First-principles data

GGA-PBEsol gives Y3AuIn5 [P-62m] a min. optical phonon freq. at Γ (imag. as negative) of 61.25 cm^-1. r2SCAN+U gives In2UBr2Cl4 [C2/m] a number of electrons in occupied 5s states per In atom of 1.9, a band center ε_5s − E_VBM of occupied In states of -1.98 eV, a number of electrons in occupied 5p states per In atom of 0.7, a number of electrons in occupied 6d states per U atom of 2.2, a number of electrons in occupied 5f states per U atom of 2.8 and a band center ε_5f − E_VBM of occupied U states of -0.76 eV. r2SCAN+rVV10 predicts that glassy SnAsSbSe (atomic ratio Sn:As:Sb:Se = 8:18:11:63) (remark: a learned potential made the glass) has a harmonic heat capacity at 100 K of 0.211 J/(g K), a harmonic heat capacity at 150 K of 0.247 J/(g K), a harmonic heat capacity at 200 K of 0.264 J/(g K), a harmonic heat capacity at 250 K of 0.272 J/(g K), a harmonic heat capacity at 300 K of 0.277 J/(g K) and a harmonic heat capacity at 400 K of 0.283 J/(g K). r2SCAN and r2SCAN+rVV10 predicts that cadmium monosulfide [P63mc] has a max. EO coefficient rij of 3.39 pm/V, a maximum n³r of 43.3 pm/V and a highest n³r normalized by the relative permittivity in the field direction of 4.84 pm/V. r2SCAN with HSE06 band edges predicts that a N monovacancy (V_{N}) in La2GaN3 [C2/c] (4e site (0, 0.6, 0.25), in equilibrium with the decomposition products of the host) (remark: further charges may be stable) has an E_form (EF at midgap) of 0.36 eV. r2SCAN meta-GGA predicts that Ti2CuAl [Pmmm] (under 16 GPa pressure) has an atomic volume of 13.5 Å3/atom. r2SCAN with spin–orbit coupling gives CsRbNaAs [P63mc] a VB spin splitting of 0.00 meV and a spin-splitting energy ΔE (CB) of 0.00 meV. r2SCAN meta-GGA predicts that the (201) surface of BePdSe2 [P-4m2] (remark: may be polar) has a surface formation energy of 0.74 J/m2. r2SCAN meta-GGA predicts that Ba2Gd(CO3)2F3 [Pbcn] (temp. 300 K) has a cubic force at classical thermal amplitudes (% of harmonic) of 14, a percentage contribution of four-phonon processes to the scattering of heat-carrying phonons of 17 and a coherence contribution to lattice thermal conductivity in percent of 21. HSE06 with spin–orbit coupling predicts that CdS/Hg0.125Zn0.5Mg0.375Se on CdS(001) has an electron barrier from the first layer into the second layer of 0.401 eV, a hole barrier from the first layer into the second layer of -0.394 eV, a theoretical energy gap of the first layer of 2.109 eV and a theoretical energy gap of the second layer of 2.116 eV. HSE12 predicts that Ti3ZnAl2 [P4/mmm] has a min. optical phonon freq. at Γ (imag. as negative) of 120.5 cm^-1. HSE06 hybrid DFT gives Ti2PdAg [P4/mmm] a min. optical phonon freq. at Γ (imag. as negative) of 83.82 cm^-1. HSE06+D3 gives CHN5O3 [Cc] (-2.4% strain applied along the [001] axis) a theoretical Eg^dir of 4.867 eV. r2SCAN+rVV10 predicts that the (100) SrAgSn3 surface [I4mm] has a vacuum work function of 3.83 eV. GGA-PBEsol gives CaMg2NAs [P4/mmm] a min. optical phonon freq. at Γ (imag. as negative) of -64.73 cm^-1, an optical reflectance for 589 nm light of 36.05 %, a 589 nm refractive index of 3.778, an imaginary part of the refractive index at 589 nm of 0.895, a 193 nm refractive index of 1.425 and an imaginary part of the refractive index at 193 nm of 1.837. GGA-PBEsol predicts that Ni3Au [P63/mmc] has a speed of sound (shear waves, polycrystal) of 2.134 km s⁻¹ and an elastic-constant Debye temperature TD of 312.2 K. r2SCAN+rVV10 gives amorphous Pb40Te60 oxide (remark: a learned potential made the glass) a density ρ of 6.663 g/cm³, a Young's modulus (Y) of 30.181 GPa, a mean cationic coordination number ⟨CN⟩ of 4.574, an average bond distance of 2.238 Å and an energy of formation of -1.199 eV/atom. r2SCAN meta-GGA predicts that K5AuPoO2 [P4/mmm] has a bandgap (r2SCAN, SOC not included) of 1.47 eV. r2SCAN meta-GGA predicts that Li5In4 [P-3m1] has a lightness (L*) of 80, an a* of 0.00, a b* value of -4 and a chroma C* of 4. r2SCAN shifted to the HSE06 gap with spin–orbit coupling gives Bi2MgSnO6 [R3] a photon energy at which the direct absorption coefficient reaches 1 μm⁻¹ of 4.00 eV, a theoretical excess of the optical onset over the energy gap of 0.20 eV, a photon energy at which the direct absorption coefficient reaches 10 μm⁻¹ of 4.05 eV, an α at 589 nm (direct transitions only) of 0.00 per μm and an ideal solar cell efficiency η (thickness L = 0.5 μm, direct absorption) of 0.0 %. r2SCAN meta-GGA gives YScNiZn [F-43m] a closest Sc–Ni contact distance of 2.91 Å, a closest Y–Ni contact distance of 2.91 Å and a closest Y–Zn contact distance of 2.91 Å. r2SCAN with spin–orbit coupling gives electron transport in hexagonal perovskite rubidium magnesium hydride a Seebeck coefficient S at T = 900 K and doping concentration 1e+18 cm⁻³ of -520 uV/K, a Seebeck coefficient S at T = 900 K and doping concentration 1e+19 cm⁻³ of -323 uV/K and a Seebeck coefficient S at T = 900 K and doping concentration 1e+20 cm⁻³ of -142 uV/K. r2SCAN meta-GGA predicts that LaEuGe2O7 [C2] has a theoretical minimum direct band gap of 0.83 eV. r2SCAN with spin–orbit coupling predicts that p-type carriers in BaAgP [P63/mmc] (remark: The undoped crystal's own electrons and holes change the coefficient by 10 μV/K or more up to 10¹⁸ per cm³ at 600 K and up to 10¹⁹ at 900 K, and the second set's often at heavier doping and lower temperature too. Those values hang on the gap, and on giving electrons and holes the same relaxation time. r2SCAN usually makes a gap too narrow. HSE06 gives these bands a gap of 0.74 eV) has a Seebeck coefficient S at T = 600 K and doping concentration 1e+18 cm⁻³ of 298 uV/K, a Seebeck coefficient S at T = 600 K and doping concentration 1e+19 cm⁻³ of 284 uV/K and a Seebeck coefficient S at T = 600 K and doping concentration 1e+20 cm⁻³ of 119 uV/K. r2SCAN+rVV10 with HSE06 band edges predicts that a Se-on-W antisite defect (Se_{W}) in WMoSe4 [P-6m2] (at the allowed chemical potentials that minimize its formation energy) (remark: further charges may be stable) has a formation energy (charge +2, Fermi level at VBM) of 3.38 eV, a formation energy (charge +1, Fermi level at VBM) of 3.10 eV, a formation energy (charge 0, Fermi level at VBM) of 3.03 eV and a formation energy (charge -1, Fermi level at VBM) of 3.91 eV. r2SCAN meta-GGA predicts that SrPt2InSi [P4/nmm] has a λ at the reflectance dip of 550 nm and a R at the reflectance dip of 56 %. r2SCAN+rVV10 predicts that glassy Zr–Sc–Hf–O–N (26.6 at.% Zr, 8.3 at.% Sc, 4.8 at.% Hf, 30.8 at.% O and 29.6 at.% N) (remark: a learned potential made the glass; this method failed its lab check; its conductivities tend to be low) has a 600 K thermal conductivity by the Allen-Feldman (AF) method of 1.11 W/m·K. r2SCAN meta-GGA gives Zr5Sn [P-62m] a N(EF) with SOC of 1.10 per eV per atom. r2SCAN+rVV10 gives Na3PTe4 [I-43m] a closest P–Te contact distance of 2.48 Å and a closest Na–Te contact distance of 3.20 Å. r2SCAN+rVV10 gives Ge2O3(SO4) [Pmn21] a number of electrons in occupied 4s states per Ge atom of 0.5, a band center ε_4s − E_VBM of occupied Ge states of -8.01 eV, a number of electrons in occupied 4p states per Ge atom of 1.0, a band center ε_4p − E_VBM of occupied Ge states of -4.58 eV, a number of electrons in occupied 3p states per S atom of 1.3 and a band center ε_3p − E_VBM of occupied S states of -5.84 eV. a search for hops corrected in HSE06 (with a learned potential, which alone relaxed some or all structures) predicts that Si2(CN2)N2 [Aea2] has a HSE06-calculated migration energy Em of Cu_i along the easiest route of 0.335 eV. r2SCAN meta-GGA predicts that SrAu5Al [I-4m2] has a lightness (L*) of 85, an a* of -4, a b* value of 8 and a chroma C* of 9.